Crystal & Space group & Method & Remark & Magnetic moment [μB/formula unit] \\
\hline
AuFe4Nb & F-43m & HSE06 hybrid DFT & - & 10.00 \\
MnCd2SeTe2 & Imm2 & DFT-LDA & another spin order may be lower & 5.00 \\
Co2MgSrSi2 & P-3m1 & DFT-LDA & - & 0.00 \\
HfO2 & Pa-3 & r2SCAN meta-GGA & - & 0.00 \\
Ru2SrBaO6 & Imm2 & r2SCAN meta-GGA & another spin order may be lower & 4.04 \\
Mn3Ti2Y & P4/mmm & mBEEF & doubtful: the cell isn't fully relaxed; another spin order may be lower & 7.13 \\
CuNi3 & Pm-3m & LAK & - & 1.90 \\
Zn5Ti3 & Cmmm & r2SCAN meta-GGA & - & 0.00 \\
ZnBa4 & I4/mmm & r2SCAN meta-GGA & - & 0.00 \\
Ca5B3O9F & Cm & r²SCANh & - & 0.00 \\
BiBF6 & P-1 & r²SCAN+rVV10 & - & 0.00 \\
TiPtBa2O6 & Fm-3m & r²SCAN+rVV10 & - & 0.00 \\
GdMnAl4 & Pmma & r2SCAN meta-GGA & - & 5.30 \\
Ga3FeSc2 & P-1 & r2SCAN meta-GGA & - & 0.00 \\
MoF3 & Pm-3m & SCAN & other calculations of this phase find no net moment & 3.0 \\
chalcopyrite AlCuS2 & I-42d & HSE06+D3 & - & 0.00 \\
NiBe3 & Fm-3m & r2SCAN meta-GGA & - & 0.00 \\
YTiInGa & F-43m & PBEsol+SOC & not the ground state & 1.10 \\
V2FeTeO5 & Cm & HISS & another spin order may be lower & 6.00 \\
Sc6In5S11 & P-3m1 & r²SCAN+rVV10 & - & 0.00 \\
NdC4SeF & P1 & r²SCAN+rVV10 & 4f moments left out & 0.00 \\
Fe5Mn3Pt2 & R-3m & LAK & another spin order may be lower & 25.81 \\
FeTiLa2O6 & P4/mmm & GGA-PBEsol & another spin order may be lower & 1.45 \\
Li2MgAu3 & P-3m1 & r2SCAN meta-GGA & - & 0.00 \\
VCl3 & R-3 & r2SCAN meta-GGA & - & 2.0 \\
ZrNpN2 & R-3m & r2SCAN meta-GGA & - & 0.00 \\
MnCo3B2 & Fmm2 & rev-vdW-DF2 & - & 5.37 \\
tavorite FeSO4F & C2/c & GGA-PBE & - & 0.00 \\
RhBa3Se5 & P-62c & r2SCAN meta-GGA & - & 0.00 \\
Ta2O5 & I4/m & r2SCAN meta-GGA & - & 0.00 \\
MoCu4O5 & I-4 & r2SCAN meta-GGA & - & 0.00 \\
ErOH & F-43m & LDA (VWN) & another spin order may be lower & 3.0 \\